Calculated properties

Task: estimate the r2SCAN result for Pt4La3As2 (C2/m, monoclinic).
Answer: total DOS at the Fermi energy calculated with SOC 0.36 per eV per atom

Q: What does r2SCAN give for OsPbO3 (Fd-3m, cubic)?
A: The total DOS at the Fermi energy calculated with SOC is 0.41 per eV per atom.

Task: estimate the r2SCAN+rVV10 result for BiSnIn2 (P4mm, tetragonal).
Answer: total DOS at the Fermi energy calculated with SOC 0.48 per eV per atom

Task: estimate the r2SCAN+rVV10 result for IrRhSr6 (C2/m, monoclinic).
Answer: total DOS at the Fermi energy calculated with SOC 0.61 per eV per atom

Task: estimate the r2SCAN result for Au3CaBa5 (P2/m, monoclinic).
Answer: total DOS at the Fermi energy calculated with SOC 0.79 per eV per atom

Q: What does r2SCAN give for Zn5Hf4Sc (P4/mmm, tetragonal)?
A: The total DOS at the Fermi energy calculated with SOC is 0.47 per eV per atom and the E_coh (SOC) is 3.81 eV per atom.

Task: estimate the r2SCAN result for NbZr2HfN4 (P2/m, monoclinic).
Answer: total DOS at the Fermi energy calculated with SOC 0.37 per eV per atom and E_coh (SOC) 7.07 eV per atom

Q: What does r2SCAN give for IrCrTlO6 (P312, trigonal)?
A: The total DOS at the Fermi energy calculated with SOC is 0.29 per eV per atom.

Task: estimate the r2SCAN result for Pu2ScBa3O9 (P-3m1, trigonal).
Answer: total DOS at the Fermi energy calculated with SOC 0.79 per eV per atom

Task: estimate the r2SCAN result for WAlGe (P3212).
Answer: total DOS at the Fermi energy calculated with SOC 0.55 per eV per atom

Task: estimate the r2SCAN result for PtRhLa (P-6m2, hexagonal).
Answer: total DOS at the Fermi energy calculated with SOC 0.14 per eV per atom and E_coh (SOC) 5.65 eV per atom

Q: What does r2SCAN give for BiRuSc2 (P4/mmm, tetragonal)?
A: The total DOS at the Fermi energy calculated with SOC is 0.29 per eV per atom.

Task: estimate the r2SCAN result for Sn3AlPt2Ca2 (Cm, monoclinic).
Answer: total DOS at the Fermi energy calculated with SOC 0.25 per eV per atom

Task: estimate the r2SCAN+rVV10 result for PaH2I2 (R-3m).
Answer: total DOS at the Fermi energy calculated with SOC 0.17 per eV per atom

Q: What does r2SCAN give for Ta2Ni5 (Ibam)?
A: The total DOS at the Fermi energy calculated with SOC is 0.91 per eV per atom and the E_coh (SOC) is 5.66 eV per atom.

Task: estimate the r2SCAN+rVV10 result for Sn6TeSe3S2 (C2/m, monoclinic).
Answer: total DOS at the Fermi energy calculated with SOC 0.04 per eV per atom

Task: estimate the r2SCAN+rVV10 result for BiBa5At5 (C2/m, monoclinic).
Answer: total DOS at the Fermi energy calculated with SOC 0.48 per eV per atom

Q: What does r2SCAN give for GaTiIr2 (I4/mmm, tetragonal)?
A: The total DOS at the Fermi energy calculated with SOC is 0.25 per eV per atom.

Q: What does r2SCAN give for TaGeSi (P4/nmm, tetragonal)?
A: The total DOS at the Fermi energy calculated with SOC is 0.41 per eV per atom.

Q: What does r2SCAN+rVV10 give for Au2RhBa8 (C2/m, monoclinic)?
A: The total DOS at the Fermi energy calculated with SOC is 0.89 per eV per atom.

Task: estimate the r2SCAN result for Pt2RhGe4 (R-3m, rhombohedral).
Answer: total DOS at the Fermi energy calculated with SOC 0.34 per eV per atom

Q: What does r2SCAN give for CrMoWTa (F-43m, cubic)?
A: The total DOS at the Fermi energy calculated with SOC is 0.54 per eV per atom.

Task: estimate the r2SCAN result for SnMoV2 (P4/mmm, tetragonal).
Answer: total DOS at the Fermi energy calculated with SOC 0.58 per eV per atom

Task: estimate the r2SCAN result for Al2Pt2Sr (P4/nmm, tetragonal).
Answer: total DOS at the Fermi energy calculated with SOC 0.46 per eV per atom

Task: estimate the r2SCAN result for Pt3Ge4 (C2/m, monoclinic).
Answer: total DOS at the Fermi energy calculated with SOC 0.30 per eV per atom

Q: What does r2SCAN give for Ta2HfP (Cmcm, orthorhombic)?
A: The total DOS at the Fermi energy calculated with SOC is 0.41 per eV per atom and the E_coh (SOC) is 6.91 eV per atom.

Q: What does r2SCAN give for Co3Pt (Pmmm)?
A: The total DOS at the Fermi energy calculated with SOC is 0.75 per eV per atom and the E_coh (SOC) is 4.81 eV per atom.

Task: estimate the r2SCAN result for PtLa2 (Pnma, orthorhombic).
Answer: total DOS at the Fermi energy calculated with SOC 0.98 per eV per atom and E_coh (SOC) 5.17 eV per atom

Q: What does r2SCAN give for SnMn2S4 (Fd-3m, cubic)?
A: The total DOS at the Fermi energy calculated with SOC is 0.04 per eV per atom.

Q: What does r2SCAN give for AlV2Sb3 (P-4m2, tetragonal)?
A: The total DOS at the Fermi energy calculated with SOC is 0.22 per eV per atom.

Task: estimate the r2SCAN result for Al2Pt5Sc (I4/mmm, tetragonal).
Answer: total DOS at the Fermi energy calculated with SOC 0.18 per eV per atom and E_coh (SOC) 5.72 eV per atom

Task: estimate the r2SCAN+rVV10 result for NiTaTe5 (Cmcm, orthorhombic).
Answer: total DOS at the Fermi energy calculated with SOC 0.29 per eV per atom